{"formula": "HgCd3S2Se2", "sg": "R3m", "xc": "DFT-r2SCAN", "conventional cell volume (hexagonal axes, 24 atoms) [Å³]": 653.8, "volume per atom [Å³]": 27.24}
{"formula": "NaUI4Cl2", "sg": "C2", "xc": "r2SCAN+U", "conventional cell volume (16 atoms) [Å³]": 641.8}